Calculated properties

- Cu3Sb4Tb3 (space group I-43d), vanadium incorporated on the Cu sublattice: r2SCAN with HSE06 band edges (remark: further charges may be stable) number of unpaired electrons in the 0 charge state 4, number of unpaired electrons in the -1 charge state 5